First-principles data

* ScNbO4 (scandium niobate) (space group Pnc2), O-site Cl, site 4c at 0.19 0.21 0.29: r²SCAN with HSE06 band edges (remark: further charges may be stable) emission width at 300 K (hole capture at charge 0) 0.63 eV
* Y6MoO12 (space group R-3), Mo self-interstitial: HSE06 hybrid DFT emission width at 300 K (electron capture at charge +6) 0.71 eV
* Li2TaNbO6 (space group R3), interstitial H: HSE06 hybrid DFT emission width at 300 K (hole capture at charge 0) 0.73 eV
* Mg4ZrN4 (space group P-1), N-site C, site 2i at 0.5 0.8 0.9: r²SCAN with HSE06 band edges emission width at 300 K (hole capture at charge -1) 0.43 eV
* olivine-type Mg2SiSe4, Se monovacancy, site 8d at 0.17 0.52 0.25: r²SCAN with HSE06 band edges (remark: further charges may be stable) emission width at 300 K (electron capture at charge +1) 0.58 eV
* Y2ScInS6 (space group R3), Sn on In's site: r²SCAN with HSE06 band edges emission width at 300 K (hole capture at charge 0) 0.38 eV
* Sc2CF2 (space group P-3m1), C on F's site: r²SCAN+rVV10 with HSE06 band edges (remark: further charges may be stable) emission width at 300 K (electron capture at charge +2) 0.40 eV
* Pr5Si2O8(SeO3)3F (space group P-1), Si-site P, site 2i at 0.12 0.72 0.38: r²SCAN with HSE06 band edges emission width at 300 K (hole capture at charge 0) 0.88 eV
* YAB (YAB), Y-site Zr: r²SCAN with HSE06 band edges emission width at 300 K (hole capture at charge 0) 0.74 eV
* CaP2O6 (calcium metaphosphate) (space group Cc), O-site N, site 4a at 0.11 0.1 0.54: r²SCAN with HSE06 band edges emission width at 300 K (electron capture at charge 0) 0.85 eV
* zinc-blende ZnTe, interstitial W: HSE06 hybrid DFT emission width at 300 K (electron capture at charge +2) 0.22 eV
* SrSnO3 (strontium stannate) (space group Imma), O monovacancy, site 8g at 0.25 0.04 0.25: DD-RSH-CAM (remark: further charges may be stable; The perfect crystal gains by a distortion that a defect or a carrier set off in another calculation, so it is probably unstable at 0 K, and these numbers are for the undistorted form) emission width at 300 K (hole capture at charge +1) 0.62 eV
* CdBeS2 (space group Pna21), interstitial Be: r²SCAN with HSE06 band edges emission width at 300 K (hole capture at charge +1) 0.54 eV